DFT results

[DFT-r2SCAN] La6Ge2RuS14 in P3: stiffness coefficient c15 = -0.4 GPa
[r²SCAN+rVV10] C16H36Ag2N8O8 in P-1: stiffness coefficient c45 = 0.2 GPa, stiffness coefficient c46 = 0.6 GPa, stiffness coefficient c56 = 0.0 GPa